| formula | space group | case | method | result |
|---|---|---|---|---|
| triclinic GaPSeS3 | P1 | evaluated at temperature T = 300 K | r²SCAN | intragrain lattice thermal conductivity along a for a grain size of 100 nm 3.0 W/m-K; lattice thermal conductivity κ_L of an individual 100 nm crystallite along the b axis 3.1 W/m-K; lattice thermal conductivity κ_L of an individual 100 nm crystallite along the c axis 3.4 W/m-K |
| orthorhombic thallium tin oxide Tl2SnO3 | Pnma | - | r²SCAN | Sn–O nearest-neighbor distance 2.03 Å; Tl–O nearest-neighbor distance 2.51 Å |
| AlB2-type YbSi2(11-20)/tetragonal BPO4(100) | - | - | r²SCAN+rVV10 | minimum atom–atom distance between film and substrate 2.45 Å; potential step due to the interface dipole 0.86 eV |
| double perovskite Cs2AgAuCl6 | I4/mmm | - | r²SCAN+rVV10 and r²SCAN | averaged LO-phonon energy E_LO 13 meV |